Calculations on Al2AsSb (Pmn21) (at 6 GPa) with PET-OMAD-S (machine-learned potential) yield an average lattice thermal conductivity at 300 K of 12.46 W m⁻¹ K⁻¹ and an average lattice thermal conductivity of the isotopically pure crystal at 300 K of 12.55 W m⁻¹ K⁻¹.
Calculations on ordered Ga0.25Al0.75N (No. 115) with PET-OMat-S (machine-learned potential) yield an average lattice thermal conductivity at 300 K of 107.7 W m⁻¹ K⁻¹, a lattice contribution to the thermal conductivity normal to the c axis at 300 K of 129.2 W m⁻¹ K⁻¹, a c-axis lattice thermal conductivity at 300 K of 64.45 W m⁻¹ K⁻¹ and an average lattice thermal conductivity of the isotopically pure crystal at 300 K of 111.7 W m⁻¹ K⁻¹.
With PET-OMat-S (machine-learned potential), we obtain for CuAu-I Ga0.5Al0.5As an average lattice thermal conductivity at 300 K of 33.89 W m⁻¹ K⁻¹, a lattice contribution to the thermal conductivity normal to the c axis at 300 K of 34.87 W m⁻¹ K⁻¹, a c-axis lattice thermal conductivity at 300 K of 31.92 W m⁻¹ K⁻¹ and an average lattice thermal conductivity of the isotopically pure crystal at 300 K of 34.41 W m⁻¹ K⁻¹. In experiments on Ga0.5Al0.5As (alloy, F-43m), the thermal conductivity is 11 W/(m K) (alloy).
With DFT (PBEsol), we obtain for NaMgSb (No. 129) an average lattice thermal conductivity at 300 K of 2.377 W m⁻¹ K⁻¹, a lattice contribution to the thermal conductivity normal to the c axis at 300 K of 2.777 W m⁻¹ K⁻¹, a c-axis lattice thermal conductivity at 300 K of 1.577 W m⁻¹ K⁻¹ and an average lattice thermal conductivity of the isotopically pure crystal at 300 K of 2.441 W m⁻¹ K⁻¹.
With PET-OMAD-S (machine-learned potential), we obtain for MgGeN2 (No. 166) (-1.5% biaxial strain in the (10-10) plane) an average lattice thermal conductivity at 300 K of 23.47 W m⁻¹ K⁻¹, a lattice contribution to the thermal conductivity normal to the c axis at 300 K of 25.98 W m⁻¹ K⁻¹, a c-axis lattice thermal conductivity at 300 K of 18.45 W m⁻¹ K⁻¹ and an average lattice thermal conductivity of the isotopically pure crystal at 300 K of 25.09 W m⁻¹ K⁻¹.